Formula  Symmetry  Theory  Permittivity at 633 nm (ε1)  Permittivity at 633 nm (ε2)
Ir₃Rh₃Sc₂  Pmmm, #47  r²SCAN  -22  28
InCuSr  C2/m, #12  r²SCAN  -7.1  14
quaternary Heusler CoFeMnSi  -  r²SCAN  13  16
NiMg₂As₂  P6₃/mmc, #194  r²SCAN  -2.6  8.7
InZnCa₆  I4/mmm, #139  r²SCAN  -9.4  4.7
PtRhBa  Imma, #74  r²SCAN  -5.2  21
Bi₂SnTi₆  P6̄2m, #189  r²SCAN  0.55  13
Ni8Ge2As  C2/m  r²SCAN  -4.6  17
double perovskite ReCaBa₂O₆  Fm3̄m, #225  r²SCAN  4.1  0.04
Pt₂IrMg₃Y₃  P6̄2m, #189  r²SCAN  -7.8  18
Ni₂Hf₄SbAs  Pm, #6  r²SCAN  3.5  14
TaScN₂  R3m, #160  r²SCAN  31  22